## orthorhombic BaZn₅ (Cmcm, No. 63)
r2SCAN meta-GGA results
ε_2^inter(0.5 eV): 72
ε_2^inter(0.75 eV): 34
ε_2^inter(1 eV): 28
ε_2^inter(1.25 eV): 32
ε_2^inter(1.5 eV): 28
ε_2^inter(2 eV): 25

## tetragonal ScTiPt₂Cu₂Al₂ (P4̄m2, No. 115)
r2SCAN meta-GGA results
ε_2^inter(3 eV): 11
ε_2^inter(5 eV): 13

## orthorhombic HfMnFe (Imma, No. 74)
r2SCAN meta-GGA results
ε_2^inter(3 eV): 15
ε_2^inter(5 eV): 7.8

## orthorhombic Ag₂SF (Imma, No. 74)
r2SCAN meta-GGA results
ε_2^inter(0.5 eV): 6.5
ε_2^inter(0.75 eV): 15
ε_2^inter(1 eV): 18
ε_2^inter(1.25 eV): 13
ε_2^inter(1.5 eV): 7.3
ε_2^inter(2 eV): 4.0

## trigonal MoGaGe (P3₂12, No. 153)
r2SCAN meta-GGA results
ε_2^inter(0.5 eV): 23
ε_2^inter(0.75 eV): 16
ε_2^inter(1 eV): 18
ε_2^inter(1.25 eV): 16
ε_2^inter(1.5 eV): 18
ε_2^inter(2 eV): 18

## tetragonal Sc₂MgNb (P4/mmm, No. 123)
r2SCAN meta-GGA results
ε_2^inter(3 eV): 11
ε_2^inter(5 eV): 7.2

## monoclinic Ni₈As₂P (C2/m, No. 12)
r2SCAN meta-GGA results
ε_2^inter(3 eV): 11
ε_2^inter(5 eV): 6.9

## orthorhombic LaMgRh (Pnma, No. 62)
r2SCAN meta-GGA results
ε_2^inter(0.5 eV): 72
ε_2^inter(0.75 eV): 43
ε_2^inter(1 eV): 34
ε_2^inter(1.25 eV): 27
ε_2^inter(1.5 eV): 20
ε_2^inter(2 eV): 22

## orthorhombic Ag₇Au₂In₂Sn (Imm2, No. 44)
r2SCAN meta-GGA results
ε_2^inter(0.5 eV): 139
ε_2^inter(0.75 eV): 71
ε_2^inter(1 eV): 44
ε_2^inter(1.25 eV): 27
ε_2^inter(1.5 eV): 19
ε_2^inter(2 eV): 12

## Sr2Pd4GaSb3 (P-4m2)
r2SCAN meta-GGA results
ε_2^inter(0.5 eV): 54
ε_2^inter(0.75 eV): 35
ε_2^inter(1 eV): 22
ε_2^inter(1.25 eV): 18
ε_2^inter(1.5 eV): 17
ε_2^inter(2 eV): 9.3

## tetragonal MoMnCo₂ (P4/mmm, No. 123)
r2SCAN meta-GGA results
ε_2^inter(0.5 eV): 34
ε_2^inter(0.75 eV): 38
ε_2^inter(1 eV): 30
ε_2^inter(1.25 eV): 27
ε_2^inter(1.5 eV): 24
ε_2^inter(2 eV): 27

## SrAg2 (Imma)
r2SCAN meta-GGA results
ε_2^inter(3 eV): 4.5
ε_2^inter(5 eV): 3.7

## cubic Ca₆In₂NF (Fm3̄m, No. 225)
r2SCAN meta-GGA results
ε_2^inter(3 eV): 13
ε_2^inter(5 eV): 5.3

## monoclinic RhBi₃Te (P2₁/m, No. 11)
r2SCAN+rVV10 results
ε_2^inter(0.5 eV): 34
ε_2^inter(0.75 eV): 25
ε_2^inter(1 eV): 28
ε_2^inter(1.25 eV): 27
ε_2^inter(1.5 eV): 25
ε_2^inter(2 eV): 21

## monoclinic Ba₂AlSn₂ (C2/m, No. 12)
r2SCAN meta-GGA results
ε_2^inter(0.5 eV): 14
ε_2^inter(0.75 eV): 13
ε_2^inter(1 eV): 14
ε_2^inter(1.25 eV): 12
ε_2^inter(1.5 eV): 13
ε_2^inter(2 eV): 16

## Tc2N (P63/mmc)
r2SCAN meta-GGA results
ε_2^inter(3 eV): 33
ε_2^inter(5 eV): 20

## Ca2AuSn2 (C2/m)
r2SCAN meta-GGA results
ε_2^inter(0.5 eV): 9.9
ε_2^inter(0.75 eV): 8.7
ε_2^inter(1 eV): 12
ε_2^inter(1.25 eV): 15
ε_2^inter(1.5 eV): 15
ε_2^inter(2 eV): 22

## monoclinic YAu₂Ga₃ (C2/m, No. 12)
r2SCAN meta-GGA results
ε_2^inter(0.5 eV): 77
ε_2^inter(0.75 eV): 46
ε_2^inter(1 eV): 36
ε_2^inter(1.25 eV): 30
ε_2^inter(1.5 eV): 27
ε_2^inter(2 eV): 26

## orthorhombic YFeCo (Imma, No. 74)
r2SCAN meta-GGA results
ε_2^inter(0.5 eV): 33
ε_2^inter(0.75 eV): 35
ε_2^inter(1 eV): 41
ε_2^inter(1.25 eV): 43
ε_2^inter(1.5 eV): 29
ε_2^inter(2 eV): 23

## orthorhombic TbRe₂SiC (Cmcm, No. 63)
r2SCAN meta-GGA results
ε_2^inter(3 eV): 13
ε_2^inter(5 eV): 8.3

## PrSi2 (I41/amd)
r2SCAN meta-GGA results
ε_2^inter(3 eV): 12
ε_2^inter(5 eV): 10

## monoclinic Ni₄AuN (C2/c, No. 15)
r2SCAN meta-GGA results
ε_2^inter(0.5 eV): 86
ε_2^inter(0.75 eV): 63
ε_2^inter(1 eV): 42
ε_2^inter(1.25 eV): 30
ε_2^inter(1.5 eV): 25
ε_2^inter(2 eV): 18

## tetragonal Y₂Pt₉Sb (P4/mmm, No. 123)
r2SCAN meta-GGA results
ε_2^inter(3 eV): 19
ε_2^inter(5 eV): 9.7

## ScWB2 (P2/c)
r2SCAN meta-GGA results
ε_2^inter(3 eV): 17
ε_2^inter(5 eV): 9.9

## monoclinic Pd₂Au₂Zn (C2/m, No. 12)
r2SCAN meta-GGA results
ε_2^inter(0.5 eV): 59
ε_2^inter(0.75 eV): 25
ε_2^inter(1 eV): 18
ε_2^inter(1.25 eV): 17
ε_2^inter(1.5 eV): 16
ε_2^inter(2 eV): 14

## orthorhombic La₃Si₂ (Immm, No. 71)
r2SCAN meta-GGA results
ε_2^inter(0.5 eV): 56
ε_2^inter(0.75 eV): 32
ε_2^inter(1 eV): 28
ε_2^inter(1.25 eV): 24
ε_2^inter(1.5 eV): 25
ε_2^inter(2 eV): 17

## orthorhombic La₅In₂Ga (Pbam, No. 55)
r2SCAN meta-GGA results
ε_2^inter(0.5 eV): 66
ε_2^inter(0.75 eV): 45
ε_2^inter(1 eV): 41
ε_2^inter(1.25 eV): 37
ε_2^inter(1.5 eV): 28
ε_2^inter(2 eV): 23

## orthorhombic YIrSi (Pnma, No. 62)
r2SCAN meta-GGA results
ε_2^inter(0.5 eV): 28
ε_2^inter(0.75 eV): 20
ε_2^inter(1 eV): 22
ε_2^inter(1.25 eV): 21
ε_2^inter(1.5 eV): 20
ε_2^inter(2 eV): 13

## orthorhombic CaGa₄Al₂ (Cmcm, No. 63)
r2SCAN meta-GGA results
ε_2^inter(0.5 eV): 22
ε_2^inter(0.75 eV): 11
ε_2^inter(1 eV): 16
ε_2^inter(1.25 eV): 36
ε_2^inter(1.5 eV): 29
ε_2^inter(2 eV): 40

## monoclinic Ba₂RhIrGa₆ (C2/m, No. 12)
r2SCAN meta-GGA results
ε_2^inter(3 eV): 14
ε_2^inter(5 eV): 6.4

## tetragonal Y₂Cu₂Sn (P4/mbm, No. 127)
r2SCAN meta-GGA results
ε_2^inter(3 eV): 14
ε_2^inter(5 eV): 6.4

## hexagonal Sr₅Al₅Sn (P6̄m2, No. 187)
r2SCAN meta-GGA results
ε_2^inter(0.5 eV): 21
ε_2^inter(0.75 eV): 20
ε_2^inter(1 eV): 25
ε_2^inter(1.25 eV): 29
ε_2^inter(1.5 eV): 24
ε_2^inter(2 eV): 22